[r²SCAN+rVV10] AgHgS (C2/m): conduction-band density-of-states effective mass = 0.44 m₀, effective DOS N_c (T = 300 K) = 7.3e+18 cm^-3, gap to the next-higher conduction band = 0.06 eV, hole effective mass = 0.80 m₀, effective hole mass for density of states calculations = 2.7 m₀, effective density of states in the valence band at 300 K = 1.1e+20 cm^-3
[DFT-r2SCAN] Co₂Rh₂IrPt₂ (C2/m): DOS at E_F with SOC = 1.03 per eV per atom, atomization energy per atom with SOC = 5.22 eV per atom
[r²SCAN+rVV10] C5H2N2O6U (C2/c): EFG V_zz (U) = 106 ×10²¹ V/m², EFG asymmetry parameter η at the U site = 0.18
[DFT-r2SCAN] Zr₂GeAs₃ (P-4m2): mean energy of the filled arsenic 4s states measured from the Fermi level = -10.89 eV, As 4p orbital occupancy per atom = 3.6, mean energy of the filled arsenic 4p states measured from the Fermi level = -2.99 eV